DFT results

Calculations on tetragonal Ni9InSb2 in P4/mmm with r²SCAN yield an EFG tensor eigenvalue Vzz for In of 0.64 ×10²¹ V/m², an indium electric field gradient (EFG) asymmetry parameter of 0.00, an unsigned quadrupole coupling constant (QCC) of In of 12.0 MHz, a position of the highest-frequency peak in the indium NQR spectrum of 2.00 MHz, an EFG tensor eigenvalue Vzz for Sb of 0.17 ×10²¹ V/m² and an antimony electric field gradient (EFG) asymmetry parameter of 0.00.
With r²SCAN, we obtain for Sr4ZrN4 in P-1 an EFG tensor eigenvalue Vzz for Zr of -7.08 ×10²¹ V/m², a zirconium electric field gradient (EFG) asymmetry parameter of 0.45, an unsigned quadrupole coupling constant (QCC) of Zr of 30.1 MHz and a position of the highest-frequency peak in the zirconium NQR spectrum of 8.72 MHz.
With r²SCAN, we obtain for La2ScPt4Ge3 in P-4m2 an EFG tensor eigenvalue Vzz for La of 6.25 ×10²¹ V/m², an unsigned quadrupole coupling constant (QCC) of La of 31.1 MHz, a position of the highest-frequency peak in the lanthanum NQR spectrum of 6.65 MHz, an EFG tensor eigenvalue Vzz for Sc of 3.03 ×10²¹ V/m² and a scandium electric field gradient (EFG) asymmetry parameter of 0.00.
Calculations on orthorhombic La2Al3Ge4 in Cmce with r²SCAN yield an EFG tensor eigenvalue Vzz for La of -1.83 ×10²¹ V/m², a lanthanum electric field gradient (EFG) asymmetry parameter of 0.22, an unsigned quadrupole coupling constant (QCC) of La of 9.10 MHz and a position of the highest-frequency peak in the lanthanum NQR spectrum of 1.94 MHz.
With r²SCAN, we obtain for cubic Hf4Rh12P in Im-3m an EFG tensor eigenvalue Vzz for Hf of 2.83 ×10²¹ V/m², a hafnium electric field gradient (EFG) asymmetry parameter of 0.00, an unsigned quadrupole coupling constant (QCC) of Hf of 230 MHz, a position of the highest-frequency peak in the hafnium NQR spectrum of 49.4 MHz and an EFG tensor eigenvalue Vzz for P of 0.00 ×10²¹ V/m².
With r²SCAN, we obtain for VZn in Cmme an EFG tensor eigenvalue Vzz for V of 3.06 ×10²¹ V/m², a vanadium electric field gradient (EFG) asymmetry parameter of 0.45, an unsigned quadrupole coupling constant (QCC) of V of 3.85 MHz, a position of the highest-frequency peak in the vanadium NQR spectrum of 0.808 MHz, an EFG tensor eigenvalue Vzz for Zn of 2.52 ×10²¹ V/m² and a zinc electric field gradient (EFG) asymmetry parameter of 0.65.
With r²SCAN, we obtain for Nb5Ge3C in P63/mcm an EFG tensor eigenvalue Vzz for Ge of 11.0 ×10²¹ V/m², a germanium electric field gradient (EFG) asymmetry parameter of 0.79, an unsigned quadrupole coupling constant (QCC) of Ge of 52.3 MHz, a position of the highest-frequency peak in the germanium NQR spectrum of 8.26 MHz, an EFG tensor eigenvalue Vzz for C of -0.43 ×10²¹ V/m² and a carbon electric field gradient (EFG) asymmetry parameter of 0.00.
Calculations on orthorhombic Ca4Mg2Ag5 in Ibam with r²SCAN yield an EFG tensor eigenvalue Vzz for Mg of 0.21 ×10²¹ V/m², a magnesium electric field gradient (EFG) asymmetry parameter of 0.99, an unsigned quadrupole coupling constant (QCC) of Mg of 0.992 MHz and a position of the highest-frequency peak in the magnesium NQR spectrum of 0.263 MHz.
With r²SCAN, we obtain for tetragonal Sr2MnPt4Sn3 in P-4m2 an EFG tensor eigenvalue Vzz for Sr of 0.69 ×10²¹ V/m², a strontium electric field gradient (EFG) asymmetry parameter of 0.71, an unsigned quadrupole coupling constant (QCC) of Sr of 5.10 MHz, a position of the highest-frequency peak in the strontium NQR spectrum of 0.814 MHz, an EFG tensor eigenvalue Vzz for Mn of 3.58 ×10²¹ V/m² and a manganese electric field gradient (EFG) asymmetry parameter of 0.00.
With r²SCAN, we obtain for tetragonal La2ScIn in P4/mmm an EFG tensor eigenvalue Vzz for La of 13.1 ×10²¹ V/m², a lanthanum electric field gradient (EFG) asymmetry parameter of 0.97, an unsigned quadrupole coupling constant (QCC) of La of 65.2 MHz, a position of the highest-frequency peak in the lanthanum NQR spectrum of 12.6 MHz, an EFG tensor eigenvalue Vzz for Sc of -0.33 ×10²¹ V/m² and a scandium electric field gradient (EFG) asymmetry parameter of 0.00.
Calculations on triclinic UC10O2N2H10Cl4 in P-1 with r2SCAN+rVV10 yield an EFG tensor eigenvalue Vzz for N of 1.41 ×10²¹ V/m², a nitrogen electric field gradient (EFG) asymmetry parameter of 0.26, an unsigned quadrupole coupling constant (QCC) of N of 0.699 MHz, a position of the highest-frequency peak in the nitrogen NQR spectrum of 0.570 MHz, an EFG tensor eigenvalue Vzz for U of 73.1 ×10²¹ V/m² and a uranium electric field gradient (EFG) asymmetry parameter of 0.14.
Calculations on BaAg3Ga2 in Cmcm with r²SCAN yield an EFG tensor eigenvalue Vzz for Ba of -6.01 ×10²¹ V/m², a barium electric field gradient (EFG) asymmetry parameter of 0.64, an unsigned quadrupole coupling constant (QCC) of Ba of 34.3 MHz, a position of the highest-frequency peak in the barium NQR spectrum of 18.3 MHz, an EFG tensor eigenvalue Vzz for Ga of 3.35 ×10²¹ V/m² and a gallium electric field gradient (EFG) asymmetry parameter of 0.75.
With r2SCAN+rVV10, we obtain for tetragonal Ga2Sn2Bi in P4/mbm an EFG tensor eigenvalue Vzz for Ga of -2.69 ×10²¹ V/m², a gallium electric field gradient (EFG) asymmetry parameter of 0.78, an unsigned quadrupole coupling constant (QCC) of Ga of 11.1 MHz, a position of the highest-frequency peak in the gallium NQR spectrum of 6.10 MHz, an EFG tensor eigenvalue Vzz for Sn of 5.84 ×10²¹ V/m² and a tin electric field gradient (EFG) asymmetry parameter of 0.10.
With r²SCAN, we obtain for rhombohedral ZrFeCo2 in R-3m an EFG tensor eigenvalue Vzz for Co of 5.29 ×10²¹ V/m², a cobalt electric field gradient (EFG) asymmetry parameter of 0.56, an unsigned quadrupole coupling constant (QCC) of Co of 53.8 MHz and a position of the highest-frequency peak in the cobalt NQR spectrum of 11.1 MHz.
With r²SCAN, we obtain for Nb3Sb2S6 in P63/mcm an EFG tensor eigenvalue Vzz for Nb of -5.08 ×10²¹ V/m², a niobium electric field gradient (EFG) asymmetry parameter of 0.27, an unsigned quadrupole coupling constant (QCC) of Nb of 39.3 MHz, a position of the highest-frequency peak in the niobium NQR spectrum of 6.52 MHz, an EFG tensor eigenvalue Vzz for Sb of 28.9 ×10²¹ V/m² and an antimony electric field gradient (EFG) asymmetry parameter of 0.00.
With r2SCAN+U, we obtain for monoclinic CeAsO3 in P21/m an EFG tensor eigenvalue Vzz for As of -26.7 ×10²¹ V/m², an arsenic electric field gradient (EFG) asymmetry parameter of 0.10, an unsigned quadrupole coupling constant (QCC) of As of 201 MHz and a position of the highest-frequency peak in the arsenic NQR spectrum of 101 MHz.
Calculations on orthorhombic La2Ni4In3 in Cmce with r²SCAN yield an EFG tensor eigenvalue Vzz for La of -8.62 ×10²¹ V/m², a lanthanum electric field gradient (EFG) asymmetry parameter of 0.54, an unsigned quadrupole coupling constant (QCC) of La of 42.9 MHz and a position of the highest-frequency peak in the lanthanum NQR spectrum of 8.93 MHz.
With r²SCAN, we obtain for monoclinic Cu2InAlSe2S2 in C2 an EFG tensor eigenvalue Vzz for In of 2.26 ×10²¹ V/m², an indium electric field gradient (EFG) asymmetry parameter of 0.25, an unsigned quadrupole coupling constant (QCC) of In of 42.1 MHz, a position of the highest-frequency peak in the indium NQR spectrum of 6.98 MHz, an EFG tensor eigenvalue Vzz for Al of -0.34 ×10²¹ V/m² and an aluminum electric field gradient (EFG) asymmetry parameter of 0.02.
Calculations on monoclinic Mg4SnBi in C2/c with r²SCAN yield an EFG tensor eigenvalue Vzz for Sn of -4.47 ×10²¹ V/m², a tin electric field gradient (EFG) asymmetry parameter of 0.09, an EFG tensor eigenvalue Vzz for Bi of -13.4 ×10²¹ V/m², a bismuth electric field gradient (EFG) asymmetry parameter of 0.77, an unsigned quadrupole coupling constant (QCC) of Bi of 137 MHz and a position of the highest-frequency peak in the bismuth NQR spectrum of 21.6 MHz.
With r2SCAN+rVV10, we obtain for monoclinic K2Bi8S13 in C2/m an EFG tensor eigenvalue Vzz for K of 1.14 ×10²¹ V/m², a potassium electric field gradient (EFG) asymmetry parameter of 0.82, an unsigned quadrupole coupling constant (QCC) of K of 1.66 MHz and a position of the highest-frequency peak in the potassium NQR spectrum of 0.921 MHz.
Calculations on trigonal Nb3Cr8Al in P3m1 with r²SCAN yield an EFG tensor eigenvalue Vzz for Al of -0.01 ×10²¹ V/m².
Calculations on orthorhombic Ra2MgAs2 in Ibam with r2SCAN+rVV10 yield an EFG tensor eigenvalue Vzz for Ra of -13.4 ×10²¹ V/m², a radium electric field gradient (EFG) asymmetry parameter of 0.04, an EFG tensor eigenvalue Vzz for Mg of -0.37 ×10²¹ V/m², a magnesium electric field gradient (EFG) asymmetry parameter of 0.61, an unsigned quadrupole coupling constant (QCC) of Mg of 1.79 MHz and a position of the highest-frequency peak in the magnesium NQR spectrum of 0.505 MHz.
Calculations on rhombohedral Sc4RuRh2 in R-3m with r²SCAN yield an EFG tensor eigenvalue Vzz for Ru of 1.74 ×10²¹ V/m², a ruthenium electric field gradient (EFG) asymmetry parameter of 0.00, an unsigned quadrupole coupling constant (QCC) of Ru of 19.3 MHz, a position of the highest-frequency peak in the ruthenium NQR spectrum of 5.80 MHz, an EFG tensor eigenvalue Vzz for Rh of 0.43 ×10²¹ V/m² and a rhodium electric field gradient (EFG) asymmetry parameter of 0.00.
With r²SCAN, we obtain for Li3CeSb2 in P-3m1 an EFG tensor eigenvalue Vzz for Sb of 1.64 ×10²¹ V/m², an antimony electric field gradient (EFG) asymmetry parameter of 0.02, an unsigned quadrupole coupling constant (QCC) of Sb of 21.5 MHz and a position of the highest-frequency peak in the antimony NQR spectrum of 6.46 MHz.